Simulation summary

At the r²SCAN level, Sn2AgSr3 (Pnma) shows a formation energy per atom of -0.63 eV atom⁻¹.
According to HSE06, defect chalcopyrite In2HgTe4 (I-4) has a formation energy per atom of -0.42 eV atom⁻¹.
At the r2SCANh level, Ti3Hg2Ca2GeO12 (P21/c) shows a formation energy per atom of -2.56 eV atom⁻¹.
At the r²SCAN level, Fe12Nd2P7 (P-6) shows a formation energy per atom of -0.51 eV atom⁻¹.